Computed values

According to HSE06 hybrid DFT, VW2B2 [P4/mbm, No. 127] has a conventional cell volume of 107.2 Å³, a number of atoms in the cell of 10 and a volume per atom of 10.72 Å³.
According to r2SCAN meta-GGA, Mg4CdO5 [C2/m, No. 12] has a unit cell volume of 202.4 Å³, a number of formula units Z of 2 and a volume per atom of 10.12 Å³.
At the HSE06 hybrid DFT level, Rb2LaBiTe4 [P2/m, No. 10] shows a cell volume (Z = 1) of 321.3 Å³.
According to PBEsol+D3, rock-salt KCl has a cell volume (8 atoms) of 244.1 Å³.
According to MACE-MPA-0 (machine-learned potential), PtNi2CuCo4 [P4mm, No. 99] has a unit cell volume of 94.61 Å³, a number of atoms in the cell of 8 and a volume per atom of 11.83 Å³.
According to DFT (PBEsol), CrIn12 [Im-3] (remark: not the ground state) has a cell volume (Z = 2) of 625.3 Å³ and a volume per atom of 24.05 Å³.
At the r2SCAN meta-GGA level, Pt2Ga3 [P-3m1, No. 164] shows a volume of the unit cell of 81.80 Å³, a number of atoms in the cell of 5 and a volume per atom of 16.36 Å³.
According to DFT (PBEsol), Sr2PtZn [Amm2, No. 38] has a volume of the conventional unit cell (8 atoms) of 220.3 Å³ and a volume per atom of 27.54 Å³.
According to DFT (PBEsol), Au6Cu2Zn [Fmmm, No. 69] has a volume of the conventional unit cell of 553.3 Å³ and a number of formula units Z of 4.
According to PET-MAD-S 1.6 (machine-learned potential), antiperovskite Sr3SnO [Pm-3m, No. 221] has a volume of the conventional unit cell of 136.9 Å³, a number of formula units Z of 1 and a volume per atom of 27.38 Å³.
According to DFT (PBE), Ba3Er4O9 [R3, No. 146] has a conventional cell volume (hexagonal axes, 48 atoms) of 810.2 Å³.
According to SevenNet-0 (machine-learned potential), CrVO4-type PVO4 [Cmcm, No. 63] (remark: not the ground state) has a unit cell volume of 271.3 Å³ and a number of atoms in the cell of 24.